Computed values

Rh(SO4)F (P-1)
functional: DFT (r2SCAN)
high-frequency edge of the phonon DOS: 1190 cm-1
highest LO phonon frequency at Γ: 1171 cm-1
DOS-weighted average phonon frequency ω_av: 490 cm-1
Debye temperature Θ_D based on the mean phonon frequency ⟨ω⟩: 941 K
largest phonon band gap: 297 cm-1
ZPVE: 91.2 meV/atom

α-gallium phosphate (P3_121)
functional: DFT (r2SCAN)
high-frequency edge of the phonon DOS: 1194 cm-1
highest LO phonon frequency at Γ: 1194 cm-1
DOS-weighted average phonon frequency ω_av: 505 cm-1
Debye temperature Θ_D based on the mean phonon frequency ⟨ω⟩: 969 K
largest phonon band gap: 353 cm-1
ZPVE: 94.0 meV/atom

MgHg3Te4 (P-43m)
functional: r2SCAN+rVV10
high-frequency edge of the phonon DOS: 258 cm-1
highest LO phonon frequency at Γ: 256 cm-1
DOS-weighted average phonon frequency ω_av: 103 cm-1
Debye temperature Θ_D based on the mean phonon frequency ⟨ω⟩: 197 K
largest phonon band gap: 102 cm-1
ZPVE: 19.1 meV/atom

Sr2Cu2ZrS5 (C2/m)
functional: DFT (r2SCAN)
remark: may be too low, without LO-TO splitting
high-frequency edge of the phonon DOS: 341 cm-1

Ba2FeInO5 (Cmc21)
functional: r2SCAN+U
high-frequency edge of the phonon DOS: 678 cm-1
highest LO phonon frequency at Γ: 678 cm-1
DOS-weighted average phonon frequency ω_av: 269 cm-1
Debye temperature Θ_D based on the mean phonon frequency ⟨ω⟩: 516 K
largest phonon band gap: 22 cm-1
ZPVE: 50.1 meV/atom

Ag2F3 (C2/c)
functional: DFT (r2SCAN)
high-frequency edge of the phonon DOS: 480 cm-1
highest LO phonon frequency at Γ: 480 cm-1
DOS-weighted average phonon frequency ω_av: 178 cm-1
Debye temperature Θ_D based on the mean phonon frequency ⟨ω⟩: 341 K
largest phonon band gap: 8 cm-1
ZPVE: 33.1 meV/atom

thallium(III) iodate (R-3)
functional: r2SCAN+rVV10
high-frequency edge of the phonon DOS: 825 cm-1
highest LO phonon frequency at Γ: 814 cm-1
DOS-weighted average phonon frequency ω_av: 332 cm-1
Debye temperature Θ_D based on the mean phonon frequency ⟨ω⟩: 637 K
largest phonon band gap: 226 cm-1
ZPVE: 61.7 meV/atom

CuSe6F2 (P-1)
functional: r2SCAN+rVV10
remark: may be too low, without LO-TO splitting
high-frequency edge of the phonon DOS: 567 cm-1

kyawthuite (bismuth antimonate)
functional: DFT (r2SCAN)
high-frequency edge of the phonon DOS: 782 cm-1
DOS-weighted average phonon frequency ω_av: 351 cm-1
Debye temperature Θ_D based on the mean phonon frequency ⟨ω⟩: 674 K
largest phonon band gap: 33 cm-1
ZPVE: 65.4 meV/atom
mass-specific isochoric heat capacity at 298 K: 0.291 J/(g K)

tricalcium tungstate (R-3)
functional: DFT (r2SCAN)
high-frequency edge of the phonon DOS: 815 cm-1
DOS-weighted average phonon frequency ω_av: 347 cm-1
Debye temperature Θ_D based on the mean phonon frequency ⟨ω⟩: 666 K
largest phonon band gap: 65 cm-1
ZPVE: 64.6 meV/atom
mass-specific isochoric heat capacity at 298 K: 0.485 J/(g K)

half-Heusler TaPtGa
functional: DFT (r2SCAN)
high-frequency edge of the phonon DOS: 224 cm-1
highest LO phonon frequency at Γ: 222 cm-1
DOS-weighted average phonon frequency ω_av: 159 cm-1
Debye temperature Θ_D based on the mean phonon frequency ⟨ω⟩: 305 K
largest phonon band gap: 17 cm-1
ZPVE: 29.6 meV/atom

rhodium(III) bromide (C2/m)
functional: r2SCAN+rVV10
high-frequency edge of the phonon DOS: 260 cm-1
highest LO phonon frequency at Γ: 259 cm-1
DOS-weighted average phonon frequency ω_av: 153 cm-1
Debye temperature Θ_D based on the mean phonon frequency ⟨ω⟩: 293 K
largest phonon band gap: 33 cm-1
ZPVE: 28.4 meV/atom

Ca6Al7O16 (I-43d)
functional: DFT (r2SCAN)
remark: may be too low, without LO-TO splitting
high-frequency edge of the phonon DOS: 922 cm-1

NiTaO4 (P2/c)
functional: r2SCAN+U
remark: may be too low, without LO-TO splitting
high-frequency edge of the phonon DOS: 810 cm-1

iron orthotitanate (C2/c)
functional: r2SCAN+U
high-frequency edge of the phonon DOS: 691 cm-1
highest LO phonon frequency at Γ: 687 cm-1
DOS-weighted average phonon frequency ω_av: 338 cm-1
Debye temperature Θ_D based on the mean phonon frequency ⟨ω⟩: 648 K
largest phonon band gap: 0 cm-1
ZPVE: 62.8 meV/atom

AgBi2RhO6 (R3)
functional: DFT (r2SCAN)
remark: may be too low, without LO-TO splitting
high-frequency edge of the phonon DOS: 574 cm-1

Zn4P6ON12 (I-43m)
functional: DFT (r2SCAN)
high-frequency edge of the phonon DOS: 1156 cm-1
highest LO phonon frequency at Γ: 1156 cm-1
DOS-weighted average phonon frequency ω_av: 557 cm-1
Debye temperature Θ_D based on the mean phonon frequency ⟨ω⟩: 1068 K
largest phonon band gap: 25 cm-1
ZPVE: 103.6 meV/atom

NbS2Br2 (P-1)
functional: r2SCAN+rVV10
high-frequency edge of the phonon DOS: 595 cm-1
DOS-weighted average phonon frequency ω_av: 212 cm-1
Debye temperature Θ_D based on the mean phonon frequency ⟨ω⟩: 406 K
largest phonon band gap: 222 cm-1
ZPVE: 39.4 meV/atom
mass-specific isochoric heat capacity at 298 K: 0.353 J/(g K)

Ag4GeP10 (R3m)
functional: DFT (r2SCAN)
high-frequency edge of the phonon DOS: 499 cm-1
DOS-weighted average phonon frequency ω_av: 240 cm-1
Debye temperature Θ_D based on the mean phonon frequency ⟨ω⟩: 461 K
largest phonon band gap: 43 cm-1
ZPVE: 44.7 meV/atom
mass-specific isochoric heat capacity at 298 K: 0.400 J/(g K)

AlRuO4 (P2_1/c)
functional: DFT (r2SCAN)
high-frequency edge of the phonon DOS: 799 cm-1
DOS-weighted average phonon frequency ω_av: 438 cm-1
Debye temperature Θ_D based on the mean phonon frequency ⟨ω⟩: 841 K
largest phonon band gap: 0 cm-1
ZPVE: 81.5 meV/atom
mass-specific isochoric heat capacity at 298 K: 0.538 J/(g K)

TlIn3S5 (C2/m)
functional: DFT (r2SCAN)
high-frequency edge of the phonon DOS: 347 cm-1
highest LO phonon frequency at Γ: 347 cm-1
DOS-weighted average phonon frequency ω_av: 168 cm-1
Debye temperature Θ_D based on the mean phonon frequency ⟨ω⟩: 322 K
largest phonon band gap: 0 cm-1
ZPVE: 31.2 meV/atom

actinium chloride (P6_3/m)
functional: r2SCAN+rVV10
high-frequency edge of the phonon DOS: 247 cm-1
DOS-weighted average phonon frequency ω_av: 148 cm-1
Debye temperature Θ_D based on the mean phonon frequency ⟨ω⟩: 285 K
largest phonon band gap: 19 cm-1
ZPVE: 27.6 meV/atom
mass-specific isochoric heat capacity at 298 K: 0.285 J/(g K)

Ag2PO4 (I4/mmm)
functional: DFT (r2SCAN)
remark: may be too low, without LO-TO splitting
high-frequency edge of the phonon DOS: 998 cm-1

BaLa2RuO7 (P2_1/c)
functional: DFT (r2SCAN)
remark: may be too low, without LO-TO splitting
high-frequency edge of the phonon DOS: 698 cm-1